DFT results

Q: What does PBEsol give for BiPaO4 (space group I41/amd)?
A: The ion-clamped dielectric constant is 7.04, the wavenumber of the lowest optical phonon at the Γ point is 81 cm⁻¹, the highest zone-centre vibrational frequency including the LO shift is 623 cm⁻¹ and the mean wavenumber of the polar vibrational modes is 179 cm⁻¹.

Task: estimate the PBEsol result for NaGe3 (space group Pm-3m) (remark: doubtful).
Answer: N(E) within ~0.2 eV of EF 0.377 states/eV per atom and Fermi velocity averaged over the Fermi surface 7.334 10⁵ m/s

Task: estimate the r2SCAN+rVV10 result for HgZn2S3 (space group Imm2).
Answer: total magnetic moment per atom 0.00 μB/atom

Task: estimate the rev-vdW-DF2 result for CaCuI (space group P-3m1).
Answer: mean atomic volume 28.9 A^3/atom

Task: estimate the r²SCAN result for KGd4O2N3 (space group R-3m).
Answer: volumetric mass density 7.76 g/cm^3, energy relative to competing phases 1 meV atom⁻¹, E_coh 5.93 eV/atom and electronic density of states at the Fermi level N(EF) 0.01 per eV per atom

Task: estimate the r2SCAN linear response result for TlCoBr3 (space group R-3c) (transition: Néel).
Answer: paramagnetic Curie temperature θp from linear-response theory -407 K, width of the magnon spectrum calculated by linear response 76 meV and magnon velocity from linear response 34.2 km/s

Task: estimate the r²SCAN result for Ba6V2W2O17 (space group R-3m).
Answer: total magnetic moment per atom 0.00 μB/atom

Q: What does r2SCAN+rVV10 give for ordered W0.75Mo0.25S0.5Se1.5 (space group P3m1)?
A: The calculated minimum vertical band gap is 1.460 eV.

Q: What does r²SCAN give for CsTaO3 (space group P4/nmm)?
A: The volumetric mass density is 6.40 g/cm^3 and the E_coh is 6.19 eV/atom.

Task: estimate the SevenNet-l3i5 (machine-learned potential) result for the (10-10) surface of CoCu (space group P-3m1) (8.6 Å film).
Answer: surface energy γ 1.88 J m⁻²

Q: What does r2SCAN, for the best-conducting or the mean polarisation give for BaPt2B2 (space group Cmcm)?
A: The energy of the lowest-lying plasmon mode for the most conducting or the mean polarization is 16.52 eV.

Task: estimate the r²SCAN result for ordered Ba0.5Sr0.5NbO3 (space group P4/mmm).
Answer: smallest eigenvalue of the plasma frequency tensor 4.73 eV, solar absorptivity of a planar surface 36 %, quasi-static Q_LSPR (−ε1/ε2) at 633 nm 4.20, R(633 nm) 79 %, visible light transmittance of a film 10 nm thick 97 % and reflectance contrast between polarisations at 633 nm 1 points

Q: What does r²SCAN give for K4Tl2O3 (space group C2/m)?
A: The volumetric mass density is 4.93 g/cm^3 and the E_coh is 2.89 eV/atom.

Q: What does r²SCAN give for NaCaSb (space group F-43m)?
A: The r2SCAN high-frequency relative permittivity is 6.04.

Q: What does PBE give for WOs2 (space group I4/mmm)?
A: The volumetric mass density is 20.87 g/cm^3, the energy relative to competing phases is 164 meV atom⁻¹, the E_coh is 8.29 eV/atom and the electronic density of states at the Fermi level N(EF) is 1.09 per eV per atom.

Q: What does r²SCAN give for ordered W0.5Mo0.5Ni2Ir (space group P4/mmm)?
A: The total magnetic moment per atom is 0.00 μB/atom.